Computed values

Sn₂PbI₆ (R3̄m, no. 166)
functional: r²SCAN+rVV10 shifted to the HSE06 gap
n_⊥c (λ = 589 nm): 2.86
refractive index at 589 nm for light polarized along c: 2.78

Zn₂AsI (I4̄2d, no. 122)
functional: r²SCAN+rVV10 shifted to the HSE06 gap
n_⊥c (λ = 589 nm): 2.86
refractive index at 589 nm for light polarized along c: 2.85

LiN₂HO₆ (C2/c, no. 15)
functional: r²SCAN shifted to the HSE06 gap
refractive index at 11° from [001] at a wavelength of 589 nm: 1.40
refractive index at 589 nm for light polarized along b: 1.68
refractive index at 589 nm for light polarized at 11° to a: 1.77

Ga₃CuAs₂Te₂ (P4̄m2, no. 115)
functional: r²SCAN+rVV10 shifted to the HSE06 gap
n_⊥c (λ = 589 nm): 3.50
refractive index at 589 nm for light polarized along c: 4.09

SmAlO3 (Pnma)
functional: r²SCAN shifted to the HSE06 gap
RI at 589 nm (along a): 1.98
refractive index at 589 nm for light polarized along b: 1.96
refractive index at 589 nm for light polarized along c: 2.00

SnMnF₄ (P1̄, no. 2)
functional: r²SCAN+U shifted to the HSE06 gap
refractive index at 589 nm for light polarized at 54° to a: 1.74
refractive index at 589 nm for light polarized at 36° to a: 1.77
index of refraction at 4° to the b-axis for a wavelength of 589 nm: 1.81

N₂H₈OsBr₆ (I4/mmm, no. 139)
functional: r²SCAN+rVV10 shifted to the HSE06 gap
n_⊥c (λ = 589 nm): 2.28
refractive index at 589 nm for light polarized along c: 2.56

AuCl (P42/ncm)
functional: r²SCAN+rVV10 shifted to the HSE06 gap
n_⊥c (λ = 589 nm): 2.48
refractive index at 589 nm for light polarized along c: 2.26

HgAgS (C2/m, no. 12)
functional: r²SCAN+rVV10 shifted to the HSE06 gap
refractive index at 47° from [001] at a wavelength of 589 nm: 3.00
refractive index at 589 nm for light polarized along b: 3.03
refractive index at 589 nm for light polarized at 30° to a: 4.21

V₂InO₆ (P1̄, no. 2)
functional: r²SCAN+U shifted to the HSE06 gap
index of refraction at 44° to the b-axis for a wavelength of 589 nm: 2.37
refractive index at 589 nm for light polarized at 29° to a: 2.67
refractive index at 5° from [001] at a wavelength of 589 nm: 2.83

BaCuCrTe3 (P21/m)
functional: r²SCAN+rVV10 shifted to the HSE06 gap
principal refractive index at 589 nm (axis nearly normal to the ab plane): 3.26
refractive index at 589 nm for light polarized at 3° to a: 3.76
refractive index at 589 nm for light polarized along b: 3.89

C14H11ClN2O4S (P21)
functional: r²SCAN+rVV10 shifted to the HSE06 gap
refractive index at 589 nm for light polarized along b: 1.73
refractive index at 24° from [001] at a wavelength of 589 nm: 1.81
refractive index at 589 nm for light polarized at 38° to a: 1.97